Simulation summary

Task: estimate the r2SCAN meta-GGA result for tetragonal Sr$_2$MgMoO$_6$.
Answer: largest principal effective mass of holes 3.16 mₑ, VB1–VB2 splitting at the VBM 0.27 eV, smallest vertical gap to the next band up among states near the conduction band edge 0.56 eV, minimum energy spacing between the highest and second-highest valence bands near the band edge 0.00 eV, abs(E$_c$↑ − E$_c$↓) 0.00 eV and magnitude of the exchange splitting of the valence band edge 0.00 eV

Task: estimate the r2SCAN meta-GGA result for SrS$_2$ (strontium sulfide) [#140].
Answer: largest principal effective mass of holes 2.45 mₑ, VB1–VB2 splitting at the VBM 1.20 eV, smallest vertical gap to the next band up among states near the conduction band edge 0.53 eV, minimum energy spacing between the highest and second-highest valence bands near the band edge 1.09 eV, abs(E$_c$↑ − E$_c$↓) 0.00 eV and magnitude of the exchange splitting of the valence band edge 0.00 eV

Q: What does r2SCAN+rVV10 give for Hg2WO4 [C2/c]?
A: The largest principal effective mass of holes is 1.17 mₑ, the VB1–VB2 splitting at the VBM is 1.00 eV, the smallest vertical gap to the next band up among states near the conduction band edge is 0.04 eV and the minimum energy spacing between the highest and second-highest valence bands near the band edge is 0.79 eV.

Q: What does r2SCAN+rVV10 give for CsYCdSe3 [Cmcm]?
A: The largest principal effective mass of holes is 3.53 mₑ, the VB1–VB2 splitting at the VBM is 0.08 eV, the smallest vertical gap to the next band up among states near the conduction band edge is 0.11 eV and the minimum energy spacing between the highest and second-highest valence bands near the band edge is 0.01 eV.

Task: estimate the r2SCAN+rVV10 result for LiSbS$_2$ [#33].
Answer: largest principal effective mass of holes 0.68 mₑ, VB1–VB2 splitting at the VBM 0.39 eV, smallest vertical gap to the next band up among states near the conduction band edge 0.00 eV, minimum energy spacing between the highest and second-highest valence bands near the band edge 0.11 eV and heavier-carrier mean m* 0.39 mₑ

Q: What does r2SCAN+rVV10 give for CsI$_2$Br [#62]?
A: The largest principal effective mass of holes is 11.73 mₑ, the VB1–VB2 splitting at the VBM is 0.09 eV, the smallest vertical gap to the next band up among states near the conduction band edge is 0.00 eV, the minimum energy spacing between the highest and second-highest valence bands near the band edge is 0.00 eV, the heavier-carrier mean m* is 4.78 mₑ and the electron–hole mass asymmetry (larger mean mass divided by smaller) is 2.08.

Task: estimate the r2SCAN+rVV10 result for α-GeSe [#62].
Answer: largest principal effective mass of holes 1.58 mₑ, VB1–VB2 splitting at the VBM 0.94 eV, smallest vertical gap to the next band up among states near the conduction band edge 1.28 eV, minimum energy spacing between the highest and second-highest valence bands near the band edge 0.36 eV, abs(E$_c$↑ − E$_c$↓) 0.00 eV and magnitude of the exchange splitting of the valence band edge 0.00 eV

Q: What does r2SCAN+rVV10 give for Rb3Au3Sb2 [R-3m]?
A: The largest principal effective mass of holes is 0.79 mₑ, the VB1–VB2 splitting at the VBM is 0.40 eV, the smallest vertical gap to the next band up among states near the conduction band edge is 0.63 eV and the minimum energy spacing between the highest and second-highest valence bands near the band edge is 0.13 eV.

Q: What does r2SCAN+rVV10 give for InTeI [#160]?
A: The largest principal effective mass of holes is 2.29 mₑ, the VB1–VB2 splitting at the VBM is 0.00 eV, the smallest vertical gap to the next band up among states near the conduction band edge is 1.49 eV and the minimum energy spacing between the highest and second-highest valence bands near the band edge is 0.00 eV.

Task: estimate the r2SCAN meta-GGA result for RbLaPdO$_3$ (rubidium lanthanum palladium oxide) [#12] (remark: or more).
Answer: largest principal effective mass of holes 50 mₑ

Q: What does r2SCAN+rVV10 give for SmAgSe2 [P3m1]?
A: The largest principal effective mass of holes is 0.91 mₑ, the hole DOS mass is 1.51 mₑ, the VB1–VB2 splitting at the VBM is 0.00 eV and the minimum energy spacing between the highest and second-highest valence bands near the band edge is 0.00 eV.

Q: What does r2SCAN+rVV10 give for CsAg$_3$S$_2$ (cesium silver sulfide) [#12]?
A: The largest principal effective mass of holes is 7.89 mₑ, the VB1–VB2 splitting at the VBM is 0.23 eV, the smallest vertical gap to the next band up among states near the conduction band edge is 1.16 eV and the minimum energy spacing between the highest and second-highest valence bands near the band edge is 0.00 eV.

Task: estimate the r2SCAN+rVV10 result for β-Ag$_2$HgI$_4$.
Answer: largest principal effective mass of holes 0.91 mₑ, VB1–VB2 splitting at the VBM 0.00 eV, smallest vertical gap to the next band up among states near the conduction band edge 2.13 eV, minimum energy spacing between the highest and second-highest valence bands near the band edge 0.00 eV, m*$_{max}$ (electrons and holes, all directions) 0.91 mₑ and maximum DOS mass m$_d$* of the two carrier types 1.77 mₑ

Task: estimate the r2SCAN meta-GGA result for Sr$_3$SnS$_4$ (strontium tin sulfide) [#160].
Answer: largest principal effective mass of holes 0.25 mₑ, VB1–VB2 splitting at the VBM 2.61 eV, smallest vertical gap to the next band up among states near the conduction band edge 0.01 eV, minimum energy spacing between the highest and second-highest valence bands near the band edge 2.48 eV, abs(E$_c$↑ − E$_c$↓) 0.00 eV and magnitude of the exchange splitting of the valence band edge 0.00 eV

Task: estimate the r2SCAN+rVV10 result for CaCd$_2$Sb$_2$ (calcium cadmium antimonide) [#164].
Answer: largest principal effective mass of holes 0.47 mₑ, VB1–VB2 splitting at the VBM 0.00 eV, smallest vertical gap to the next band up among states near the conduction band edge 0.60 eV, minimum energy spacing between the highest and second-highest valence bands near the band edge 0.00 eV, heavier-carrier mean m* 0.29 mₑ and e–h directional contrast 5.2

Task: estimate the a calculation of effective masses (r2SCAN on HSE06+D3's structure, without spin-orbit coupling) result for In$_2$ZrS$_4$Cl$_2$ [#164].
Answer: largest principal effective mass of holes 1.89 mₑ, VB1–VB2 splitting at the VBM 0.36 eV, smallest vertical gap to the next band up among states near the conduction band edge 1.18 eV, minimum energy spacing between the highest and second-highest valence bands near the band edge 0.00 eV, abs(E$_c$↑ − E$_c$↓) 0.00 eV and magnitude of the exchange splitting of the valence band edge 0.00 eV